First-principles data

Within PBEsol, tetragonal GaMo2Ta in No. 123 is found to have a ρ0λ averaged over transport directions of 11.14 10⁻¹⁶ Ω m², an in-plane ρλ product of 17.68 10⁻¹⁶ Ω m², a ρ × λ parallel to the c axis of 6.402 10⁻¹⁶ Ω m², an isotropic Poisson ratio (VRH) of 0.317, a polycrystalline P-wave velocity of 5.432 km s⁻¹ and a shear sound speed (polycrystalline) of 2.810 km s⁻¹.